Computed values

Rb₂NaAl₆F₂₁ (C2), substitutional vanadium impurity at the aluminum site, site 4c at 0.19 0.22 0.31
functional: r²SCAN with HSE06 band edges
remark: By its imaginary polar vibration the perfect crystal would distort at 0 K, and these numbers are for the undistorted form
unpaired electron count at charge +2: 0.00
unpaired electron count at charge +1: 1
unpaired electron count at charge 0: 2
unpaired electron count at charge -1: 3

In₄N₃Sb (Pm)
functional: DFT (PBEsol)
calculated bandgap energy: 0.00 eV